InSb (110)/hexagonal BN (0001) heterojunction
functional: r²SCAN+rVV10 with HSE06 band edges
VBO (InSb relative to BN): 2.21 eV
CBO (InSb relative to BN): -3.21 eV

BaF2 (110)/CaO (100) heterojunction
functional: r²SCAN+rVV10 with HSE06 band edges
VBO (BaF2 relative to CaO): -3.51 eV
CBO (BaF2 relative to CaO): 0.0107 eV

Cmm2 V2MoO8(010) on P-3m1 HfS2(0001)
functional: r²SCAN+rVV10 with HSE06 band edges
VBO (V2MoO8 relative to HfS2): -1.21 eV
CBO (V2MoO8 relative to HfS2): -1.11 eV

TiNb3O6 (11-20)/PbTe (100) heterojunction
functional: r²SCAN+rVV10 with HSE06 band edges
VBO (TiNb3O6 relative to PbTe): -0.82 eV

hexagonal GaN (11-20)/BaSb2O6 (10-12) heterojunction
functional: r²SCAN+rVV10 with HSE06 band edges
VBO (GaN relative to BaSb2O6): 2.59 eV
CBO (GaN relative to BaSb2O6): 0.93 eV

Y3TaO7 (010)/LiC (011) heterojunction
functional: r²SCAN+rVV10 with HSE06 band edges
VBO (Y3TaO7 relative to LiC): 0.351 eV
CBO (Y3TaO7 relative to LiC): 0.773 eV

Si3Ge (110) [diamond structure (100)]/Gd3BiO3 (100) heterojunction
functional: r²SCAN+rVV10 with HSE06 band edges
remark: 4f levels left out
VBO (Si3Ge relative to Gd3BiO3): -0.82 eV
CBO (Si3Ge relative to Gd3BiO3): -0.62 eV

PbSe (110)/ZrS3 (001) heterojunction
functional: r²SCAN+rVV10 with HSE06 band edges
VBO (PbSe relative to ZrS3): 1.78 eV
CBO (PbSe relative to ZrS3): 0.126 eV

Sr3Ti2O7 (001)/hexagonal MoS2 (0001) heterojunction
functional: r²SCAN+rVV10 with HSE06 band edges
VBO (Sr3Ti2O7 relative to MoS2): 0.385 eV
CBO (Sr3Ti2O7 relative to MoS2): 2.39 eV

P-3m1 ZrSe2(0001) on P63/mmc MoS2(0001)
functional: r²SCAN+rVV10 with HSE06 band edges
VBO (ZrSe2 relative to MoS2): 0.0100 eV
CBO (ZrSe2 relative to MoS2): -0.591 eV

SiO2 (100) (I-42d)/ScF3 (110) heterojunction
functional: r²SCAN+rVV10 with HSE06 band edges
VBO (SiO2 relative to ScF3): 1.60 eV
CBO (SiO2 relative to ScF3): 0.63 eV

I-4 Cu2ZnSnSe4(100) on Fd-3m ZnAl2O4(100)
functional: r²SCAN+rVV10 with HSE06 band edges
VBO (Cu2ZnSnSe4 relative to ZnAl2O4): 3.34 eV

Ge (111)/CaCrO4 (100) heterojunction
functional: r²SCAN+rVV10 with HSE06 band edges
VBO (Ge relative to CaCrO4): 3.23 eV
CBO (Ge relative to CaCrO4): 0.340 eV

Fd-3m Ge(100) on Fm-3m Ba2MgWO6(100)
functional: r²SCAN+rVV10 with HSE06 band edges
VBO (Ge relative to Ba2MgWO6): 3.19 eV
CBO (Ge relative to Ba2MgWO6): -0.427 eV

CuAlS2 (110)/CdF2 (110) heterojunction
functional: r²SCAN+rVV10 with HSE06 band edges
VBO (CuAlS2 relative to CdF2): 4.43 eV
CBO (CuAlS2 relative to CdF2): 2.34 eV

AuI (001)/hexagonal MoTe2 (0001) heterojunction
functional: r²SCAN+rVV10 with HSE06 band edges
VBO (AuI relative to MoTe2): -0.136 eV
CBO (AuI relative to MoTe2): 0.758 eV